DFT results

Cs4AlSbCl12 (P4/mmm, tetragonal) by r2SCAN+rVV10 => conventional cell volume (Z = 1) 529.9 Å³
HfNb2Mo (Cmmm, orthorhombic) by BEEF-vdW => conventional cell volume (Z = 2) 148.0 Å³
Ag3Zn (I4/mmm, tetragonal) by PET-OMAD-S (machine-learned potential) => conventional cell volume 127.2 Å³, number of formula units Z 2
ZrWO4 (P2/c, monoclinic) by CHGNet 0.3.0 (machine-learned potential) => conventional cell volume 173.1 Å³, number of atoms in the cell 12
K4BiSbO5 (Amm2, orthorhombic) by PBE => conventional cell volume 499.6 Å³, number of atoms in the cell 22
TiTaSi (P4/nmm, tetragonal) by TM => conventional cell volume 98.17 Å³, number of formula units Z 2
WC (Fm-3m, cubic) by PET-OMAD-S (machine-learned potential) => conventional cell volume (Z = 4) 82.24 Å³
NbNiOs2 (Cmcm, orthorhombic) by r2SCAN => conventional cell volume (16 atoms) 224.0 Å³
K2TlScF6 (R-3, rhombohedral) by r2SCAN => conventional cell volume (hexagonal axes, Z = 3) 552.6 Å³
Ba4Ni2ScRuO12 (R3m, rhombohedral) by r2SCAN+U => conventional cell volume (hexagonal axes) 802.2 Å³, number of atoms in the cell 60
La2PuB6C3 (R-3m) by r2SCAN (remark: not the ground state) => conventional cell volume (hexagonal axes) 452.2 Å³, number of atoms in the cell 36
chalcopyrite AgInS2 (I-42d, tetragonal) by LDA => conventional cell volume 372.8 Å³, number of atoms in the cell 16, volume per atom 23.30 Å³
ZnSiPSb (Cc, monoclinic) by PBEsol => conventional cell volume 360.2 Å³, number of formula units Z 4, volume per atom 22.51 Å³
YAsO3 (R3m, rhombohedral) by SevenNet-0+D3(BJ) (machine-learned potential) => conventional cell volume (hexagonal axes) 264.3 Å³, number of formula units Z 3
In2Ga2N3Sb (Pm, monoclinic) by PBE => conventional cell volume (8 atoms) 138.1 Å³
A15 V3Ga (Pm-3n) by vdW-DF-cx => conventional cell volume (8 atoms) 105.8 Å³